DFT results

| compound | symmetry | method | D_calc [g/cc] | decomposition energy (negative if stable) [meV/atom] | cohesive energy per atom [eV atom⁻¹] | DOS at EF [per eV per atom] |
|---|---|---|---|---|---|---|
| MnRuOs3 | No. 51 | r²SCAN | 17.55 | 11 | 6.81 | 0.59 |